DFT results

crystal, symmetry, functional, shortest Si–S distance [Å], shortest Y–S distance [Å]
Y4Si3S12, R3c, r2SCAN, 2.10, 2.76